First-principles data

According to DFT (r2SCAN), Ba₂PdPt₄Ge₃ (space group P4̄m2) has an interband imaginary permittivity ε″ at 3 eV of 7.9 and an interband imaginary permittivity ε″ at 5 eV of 6.6.

At the DFT (r2SCAN) level, PrAsSe (space group P4/nmm) shows a crystallographic density D_x of 6.61 g/cm3.

At the r2SCAN+rVV10 level, Fd-3m La2Zr2O7(110) on P63/mmc Ti(0001) (remark: an idealized interface; this method failed its lab check) shows a frozen-ion inverse interfacial capacitance of -1.0 m²/F and an extra SiO₂-equivalent thickness with electronic screening only of -0.4 Å.

At the DFT (PBEsol) level, CoPt6Ni5 (space group Immm) shows a D(E) averaged from about 0.4 eV below to about 0.4 eV above E_F of 1.366 states/eV per atom, a spin polarization P close to the Fermi level of -41.84 % and a maximum local spin moment of 2.042 μ_B.

At the DFT (r2SCAN) level, CrFeB₃ (space group Cmcm) shows an ε_1 at 633 nm of 5.7 and a dielectric loss factor ε″ at 633 nm wavelength of 23.

According to r2SCAN + SOC, HfZrTiPd4As4 (space group Pm) (remark: The undoped crystal's own electrons and holes change the coefficient by 10 μV/K or more up to 10²⁰ per cm³ at 300 K, up to 10²¹ at 600 K and up to 10²¹ at 900 K, and the second set's often at heavier doping and lower temperature too. Those values hang on the overlap, and on giving electrons and holes the same relaxation time. r2SCAN can close a real gap. HSE06 gives these bands no gap) has an undoped electrical conductivity over relaxation time at room temperature of 13 ×10¹⁸ per Ω m s, an undoped electrical conductivity over relaxation time at 600 K of 16 ×10¹⁸ per Ω m s and an undoped electrical conductivity over relaxation time at 900 K of 20 ×10¹⁸ per Ω m s.

According to DFT (r2SCAN), Ba₂Pd₄GeAs₃ (space group P4̄m2) has an unsigned quadrupole coupling constant (QCC) of Ge of 60.5 MHz and a highest Ge NQR frequency of 10.1 MHz.

At the DFT (r2SCAN) level, TiNbRe₂ (space group Fm3̄m) shows a G-modulus of 118 GPa and a Young's modulus E of 308 GPa.

At the DFT (r2SCAN) level, Ba2IrGa3 (space group P63/mmc) shows a bulk modulus K of 48 GPa.

At the DFT (r2SCAN) level, NaPbTaO5 (space group C2/c) shows an electron mass parallel to the b-axis of 0.30 mₑ, an effective electron mass at 4° to the [101] direction of 0.32 mₑ and an effective electron mass at 2° to the [101̄] direction of 0.61 mₑ.

According to r2SCAN+rVV10 with HSE06 band edges, interstitial Fe in rhombohedral Sb2Te3 (space group R-3m) (in the growth that favours it most) (remark: further charges may be stable) has a formation energy with the Fermi level at midgap of 1.44 eV.

According to DFT (r2SCAN), Y₂Pd₅Zn₅ (space group Pmmm) has a mean atoms-in-molecules (AIM) basin volume for Y of 16.0 Å^3, a mean atoms-in-molecules (AIM) basin volume for Pd of 19.5 Å^3 and a mean atoms-in-molecules (AIM) basin volume for Zn of 15.0 Å^3.